Formula & Symmetry & Case & Theory & Lowest zone-centre optic mode frequency (negative when imaginary) [cm^-1] \\
\hline
AgAuGa$_4$In$_2$La$_2$ & C2, #5 & under biaxial strain of +1.6% in the (001) plane & r2SCAN & 43.29 \\